DFT results

According to r²SCAN, BaAgAuZn in R3m has an E_f of -0.43 eV/atom.
At the MACE-MPA-0 (machine-learned potential) level, Ca2AgAuAs2 in P-6m2 shows an E_f of -0.80 eV/atom.
At the r²SCAN level, Ca2Pd3Sn2 in R3m shows an E_f of -0.72 eV/atom.
According to r²SCAN, Ti3NiPd3As4 in Pm has an E_f of -0.74 eV/atom.
At the r²SCAN level, PbCeV2O8 in I-4m2 shows an E_f of -2.67 eV/atom.
According to r²SCAN+rVV10, K5PaS5 in C2/m has an E_f of -1.58 eV/atom.
At the HSE level, Pt5In in Cmmm (remark: doubtful: it includes the strain energy of another functional's geometry) shows an E_f of -0.35 eV/atom.
At the PET-MAD-S 1.6 (machine-learned potential) level, In2SnTe5 in P1 shows an E_f of -0.29 eV/atom.
At the r²SCAN level, OsIr in P4/mmm shows an E_f of 0.06 eV/atom.
At the r²SCAN level, Pb2Sn4S3Se3 in P-3m1 shows an E_f of -0.50 eV/atom.
According to r²SCAN+rVV10, ZnSnAs2 in R3m has an E_f of -0.21 eV/atom. Experiment gives ZnSnAs2 (I-42d) a formation enthalpy of -58.6 kJ/mol.
At the r²SCAN level, SrHf7N8 in Fm-3m shows an E_f of -1.74 eV/atom.
At the r²SCAN+D3(BJ) level, As6S2Te7 in C2/m shows an E_f of 0.01 eV/atom.
At the r²SCAN level, Ti6B2C3O2 in R-3m shows an E_f of -1.62 eV/atom.
At the LDA level, KBaSb in F-43m shows an E_f of -0.80 eV/atom.
According to LAK, TaRh2B4 in Immm (remark: doubtful: it includes the strain energy of another functional's geometry) has an E_f of -0.51 eV/atom.
According to r²SCAN+rVV10, YBO3 in R-3c has an E_f of -3.39 eV/atom.
According to HSE, Zr6AlSi in P-6m2 (remark: doubtful: it includes the strain energy of another functional's geometry) has an E_f of -0.34 eV/atom.
At the r²SCAN level, NiRhPt in I4mm shows an E_f of -0.05 eV/atom.
According to GGA-PBEsol, Ga2AlPAs2 in P3m1 has an E_f of -0.39 eV/atom.
At the optB86b-vdW level, B5As2P3 in R3m (remark: doubtful: it includes the strain energy of another functional's geometry) shows an E_f of -0.25 eV/atom.
At the r²SCAN level, Ti4Ga2C3 in R-3m shows an E_f of -0.82 eV/atom.
According to r²SCAN+rVV10, Ba3La2Ge2S4 in R-3m has an E_f of -1.94 eV/atom.
According to r²SCAN+rVV10, Ge3Se4Br4 in P-42m has an E_f of -0.42 eV/atom.